Calculated properties

When Y3InAs2Te2 [R-3m] is calculated with r2SCAN, the conventional cell volume (hexagonal axes) is 684.5 Å³ and the number of atoms in the cell is 24. When B2 MnNi [Pm-3m] is calculated with HSE12, the unit-cell volume (2 atoms) is 26.04 Å³. We ran optB86b-vdW on orthorhombic WNbB [Cmcm] and found that its unit cell volume (12 atoms) is 155.1 Å³. We ran PBE on NbSiAs [P4/nmm] and found that its cell volume is 98.51 Å³, its number of atoms in the cell is 6 and its volume per atom is 16.42 Å³. We ran GFN1-xTB (tight binding) on In3P2As [P3m1] and found that its unit-cell volume is 162.2 Å³ and its number of atoms in the cell is 6. When tetragonal IrZr [P4/mmm] is calculated with SCAN, the unit cell volume is 34.61 Å³, the number of atoms in the cell is 2 and the volume per atom is 17.30 Å³. We ran PET-MAD-S 1.6 (machine-learned potential) on ScAlN2 [R3m] and found that its cell volume V (hexagonal axes) is 148.9 Å³ and its number of formula units Z is 3. When trigonal Hg5CdTe6 [P3m1] is calculated with HSE06, the unit cell volume is 423.1 Å³ and the number of formula units Z is 1. When SnSi3O8 [Immm] is calculated with PBEsol, the volume of the unit cell (24 atoms) is 215.6 Å³ and the volume per atom is 8.984 Å³. We ran r2SCAN on monoclinic Zr4HfInN4 [Cm] and found that its unit cell volume is 293.0 Å³ and its number of atoms in the cell is 20. We ran BEEF-vdW on tetragonal Ga4AgRu2 [I4/mmm] and found that its unit-cell volume (Z = 2) is 230.2 Å³. When tetragonal MnMgS2 [P-4m2] is calculated with PBE, the volume of the conventional unit cell is 87.82 Å³ and the number of atoms in the cell is 4.